DFT results

According to PET-OMAD-S (machine-learned potential), B1 C1 Ta4 (P4/nbm, #125) has a conventional cell volume of 156.1 Å³ and a number of formula units Z of 2.
According to rVV10, H3 S2 (P1, #1) has a cell volume (Z = 2) of 148.2 Å³.
According to PET-OMAD-S (machine-learned potential), As1 Mo1 Si1 (P4/nmm, #129) has a conventional cell volume of 90.44 Å³, a number of atoms in the cell of 6 and a volume per atom of 15.07 Å³.
According to HISS, Ga1 N1 Y3 (Pm-3m, #221) has a unit cell volume (Z = 1) of 105.5 Å³ and a volume per atom of 21.10 Å³.
According to SevenNet-0 (machine-learned potential), Br1 I1 K2 O6 (R3m, #160) has a unit-cell volume (hexagonal axes) of 566.4 Å³, a number of formula units Z of 3 and a volume per atom of 18.88 Å³.
At the PBE level, pyrope (Mg3Al2Si3O12) shows a unit cell volume of 1549 Å³ and a number of atoms in the cell of 160.
According to LDA, Au2 Rh7 (P-31m, #162) has a volume of the unit cell of 125.7 Å³ and a number of formula units Z of 1.
At the r2SCAN level, Ga5 Rh4 Ru1 (C2/m, #12) shows a cell volume V (20 atoms) of 269.6 Å³.